Simulation summary

- ZrMnY<sub>2</sub>S<sub>6</sub> (space group R3, #146), biaxial ε<sub>∥</sub> = -1.6%, (10-10) plane: PBEsol net magnetization 0.5 μB per atom
- SnNaN (space group P3m1, #156): r2SCAN+rVV10 net magnetization 0.0 μB per atom
- Co<sub>2</sub>Sr<sub>3</sub>O<sub>4</sub>Cl<sub>2</sub> (space group I4/mmm, #139), (101) facet, 7.6 Å thick: LDA net magnetization 0.4 μB per atom
- Co<sub>2</sub>CrGe (space group Fm-3m, #225), (110) facet, 6.0 Å thick: r2SCAN net magnetization 1.0 μB per atom